compound; symmetry; functional; result
Hf5Al2C3; R-3m, #166; DFT (PBEsol); unit cell volume (hexagonal axes, Z = 3) 464.8 Å³
ordered W0.25Mo0.75; C2/m, #12; DFT (PBEsol); "cell volume 247.1 Å³; number of atoms in the cell 16"